Task: estimate the r2SCAN+U+rVV10 shifted to the HSE06 gap result for triclinic F6FeSn2 (space group P-1).
Answer: refractive index n (λ → ∞) 1.82, optical dielectric constant 3.32, refractive index at 589 nm 1.87, Δn(λ → ∞) 0.076, birefringence at a wavelength of 589 nm 0.087 and Abbe number 25

Q: What does r²SCAN give for Gd6CoTe2 (space group P-62m)?
A: The bulk elastic modulus is 56 GPa.

Task: estimate the r2SCAN+rVV10 result for orthorhombic arsenic dioxide (space group Pnma).
Answer: E_above_hull 0.0 meV per atom, energy of cohesion 4.20 eV/atom and ρ_calc 4.42 g/cm^3

Q: What does GGA-PBEsol give for orthorhombic PtSi3Ti4 (space group Cmmm) (remark: doubtful: it relaxed to a cell whose proportions differ from the given one's by over 8%)?
A: The ρ(300 K) is 32.7 micro-ohm cm.